Calculated properties

Compound; Space group; Theory; Remark; Magnetic moment [μB per formula unit]
monoclinic Mo2S3 (molybdenum sulfide); No. 11; r2SCAN meta-GGA; the magnetic order is undecided; 0.17
rhombohedral Ti3NbC2 (titanium niobium carbide); No. 166; r2SCAN meta-GGA; -; 0.32
tetragonal Li2MgSnTe4 (lithium magnesium tin telluride); No. 121; r2SCAN meta-GGA; -; 0.00
hexagonal Co-Pd compound Co7Pd; No. 187; DFT (PBEsol); -; 11.65
TlTa(BO3)2; P-3; r2SCAN meta-GGA; -; 0.00
hexagonal Ba3Ca2Sb3 (barium calcium antimonide); No. 193; DFT (PBE); -; 1.0
orthorhombic Co-Pd-Pt compound Co3PdPt4; No. 65; r2SCAN meta-GGA; -; 8.1
rhombohedral Sc-Hf-Co compound ScHf2Co9; No. 166; r2SCAN meta-GGA; -; 11.63
trigonal SrRuTeO6; No. 149; mTASK; other calculations of this phase find no net moment; 2.00
Ra7Sr3(O2)10; Pmmm; HSE06 hybrid DFT; -; 0.00
Th2Rh3Sn5; Cmc21; r2SCAN meta-GGA; -; 0.00
cubic Ra2LaFeO6 (radium lanthanum iron oxide); No. 225; HSE06 hybrid DFT; not the ground state; 3.0
CrTiO4; P21/c; r2SCAN meta-GGA; -; 2.00
hexagonal CsVF3 (cesium vanadium fluoride); No. 194; DFT (PBE); -; 0.00
monoclinic LaMo3N5 (lanthanum molybdenum nitride); No. 4; r2SCAN meta-GGA; -; 0.00
cubic Ca-Cu-Au compound CaCu4Au; No. 216; r2SCAN meta-GGA; -; 0.00